Computed values

AlB2-type TaB2 (P6/mmm) by GGA-PBE => unit cell volume 27.71 Å³, number of atoms in the cell 3, volume per atom 9.235 Å³
Hg3PbTe4 (Pm-3m) by r²SCAN => cell volume 240.0 Å³, number of atoms in the cell 8
NaBiO3 (Pnma) by r2SCAN+rVV10 => unit cell volume 255.2 Å³, number of formula units Z 4, volume per atom 12.76 Å³
SiGe (P3m1) by LDA => volume of the conventional unit cell 125.6 Å³, number of formula units Z 3